We ran PET-OMAD-S (machine-learned potential) on orthorhombic AlW2Nb (Immm, no. 71) (remark: doubtful: it relaxed to a cell whose proportions differ from the given one's by over 8%) and found that its cell volume V (Z = 2) is 127.1 Å³. When LaLuCd2 (Fm-3m) is calculated with r²SCAN, the cell volume V (Z = 4) is 440.5 Å³. When vacancy-ordered double perovskite Rb2SnBr6 (Fm-3m) is calculated with MS2, the cell volume V (Z = 4) is 1259 Å³. When tetragonal Ga4NPAs2 (P-42m, no. 111) is calculated with r²SCAN, the cell volume V is 150.6 Å³, the number of formula units Z is 1 and the volume per atom is 18.82 Å³.